tetragonal Mg4LaGa3 (P4/mmm) was studied in HISS, where its conventional cell volume (Z = 1) equals 181.4 Å³.
Within GGA-PBE, GaAs is found to have a conventional cell volume (8 atoms) of 190.1 Å³ and a volume per atom of 23.76 Å³.
Within GGA-PBEsol, CrPd4 (I4/m) (remark: not the ground state) is found to have a conventional cell volume of 142.9 Å³ and a number of formula units Z of 2.
Ni2CuSi2 (Cmcm) was studied in r²SCAN, where its conventional cell volume (Z = 16) equals 920.0 Å³.
Within optB88-vdW, NbC (Pm-3m) is found to have a conventional cell volume (6 atoms) of 83.91 Å³.
Within r²SCAN, tetragonal GdTl4SbTe2 (I4/mcm) is found to have a conventional cell volume of 1020 Å³ and a number of atoms in the cell of 32.
Within HSE, rhombohedral CaSiH6 (R-3) is found to have a conventional cell volume (hexagonal axes, Z = 3) of 227.9 Å³ and a volume per atom of 9.497 Å³.
Within r²SCAN, GeSc2SeTe3 (Imm2) is found to have a conventional cell volume of 393.3 Å³ and a number of atoms in the cell of 14.
tetragonal TiSe2 (I4_1/amd) was studied in WC, where its conventional cell volume equals 255.3 Å³ and its number of atoms in the cell equals 12.
Within PET-OMAD-S (machine-learned potential), cubic CsKTl2F6 (F-43m) is found to have a conventional cell volume (40 atoms) of 850.6 Å³ and a volume per atom of 21.26 Å³.
Within PBE+D3(BJ), trigonal ScAgP2S6 (P-31c) is found to have a conventional cell volume (Z = 2) of 410.6 Å³.
Within r2SCAN+rVV10, orthorhombic Mg3Zn2Cu (Cmmm) is found to have a conventional cell volume (12 atoms) of 196.4 Å³.
Within r²SCAN, tetragonal PrPd2Si2 (I4/mmm) (remark: not the ground state; doubtful: the cell isn't fully relaxed) is found to have a conventional cell volume of 178.5 Å³ and a number of formula units Z of 2.
YRu2CP (Cmcm) was studied in r²SCAN, where its conventional cell volume (Z = 4) equals 291.2 Å³ and its volume per atom equals 14.56 Å³.
trigonal Ge5C7 (P3m1) was studied in r2SCAN+rVV10, where its conventional cell volume (Z = 1) equals 136.1 Å³.
Within rev-vdW-DF2, B3N2P (C222) is found to have a conventional cell volume (24 atoms) of 186.3 Å³ and a volume per atom of 7.761 Å³.
rhombohedral Ba2Cd3Ag (R-3m) was studied in SevenNet-l3i5 (machine-learned potential), where its conventional cell volume (hexagonal axes) equals 549.4 Å³ and its number of atoms in the cell equals 18.
Within GGA-PBEsol, orthorhombic GaAl2As3 (Cmc2_1) is found to have a conventional cell volume of 546.7 Å³ and a number of formula units Z of 4.
Within r²SCAN, chalcopyrite ZnGeN2 is found to have a conventional cell volume of 181.8 Å³ and a number of atoms in the cell of 16.
trigonal GaAlN2 (P3m1) was studied in GGA-PBE, where its conventional cell volume (4 atoms) equals 44.80 Å³.
Within MACE-MPA-0 (machine-learned potential), trigonal Sc2C (P-3m1) is found to have a conventional cell volume of 54.48 Å³ and a number of atoms in the cell of 3.
Within PET-OMat-S (machine-learned potential), tetragonal Mn2Fe2Co2SnSi (P-4m2) is found to have a conventional cell volume of 98.77 Å³ and a number of atoms in the cell of 8.
Within r2SCAN+rVV10, orthorhombic KHSO4 (P2_12_12_1) is found to have a conventional cell volume (28 atoms) of 366.2 Å³.
rhombohedral Mg2InAl3O8 (R-3m) was studied in PET-OMat-S (machine-learned potential), where its conventional cell volume (hexagonal axes) equals 445.9 Å³ and its number of formula units Z equals 3.
tetragonal Co2Ag2Cu (I4mm) was studied in EAM (force field), where its conventional cell volume equals 139.1 Å³ and its number of atoms in the cell equals 10.
orthorhombic Ir2GeSi (Pmn2_1) was studied in GGA-PBEsol, where its conventional cell volume equals 118.0 Å³ and its number of atoms in the cell equals 8.
monoclinic Na2Ni2O4I (C2/m) was studied in r²SCAN, where its conventional cell volume equals 532.4 Å³, its number of formula units Z equals 4 and its volume per atom equals 14.79 Å³.
Cu2ZnSiTe4 (I-4) was studied in r²SCAN, where its conventional cell volume (16 atoms) equals 425.3 Å³ and its volume per atom equals 26.58 Å³.
hexagonal Hf6AlSiC4 (P-6m2) was studied in LDA, where its conventional cell volume (Z = 1) equals 172.0 Å³.
monoclinic Cu2InGaO4 (C2/m) was studied in LDA, where its conventional cell volume equals 193.3 Å³ and its number of atoms in the cell equals 16.
Within r2SCAN+D4+SOC, trigonal BaSrCu2P2 (P-3m1) is found to have a conventional cell volume of 130.4 Å³, a number of formula units Z of 1 and a volume per atom of 21.73 Å³.
Within r²SCAN, orthorhombic VSbO4 (Pbcn) is found to have a conventional cell volume of 323.0 Å³ and a number of atoms in the cell of 24.